Computed values

We ran DFT (r2SCAN) on VNiRuGa (F-43m) and found that its DOS at the Fermi level is 0.16 per eV per atom.

We ran DFT (r2SCAN) on Sc2NbRu3 (Cmmm) and found that its Bader partial charge averaged over Sc sites is 1.52 e, its Bader partial charge averaged over Nb sites is 1.18 e and its Bader partial charge averaged over Ru sites is -1.40 e.